{"formula": "Al3Ba2", "sg": "P-1", "case": "Sn_Al (site 1 of 2), sublattice concentration 1/18", "xc": "r²SCAN", "electronic density of states near the Fermi level (within about 0.4 eV) [states/eV per atom]": 0.547}
{"formula": "PtNi3Ba2P8", "sg": "P-4m2", "xc": "r²SCAN", "electronic density of states near the Fermi level (within about 0.4 eV) [states/eV per atom]": 0.356}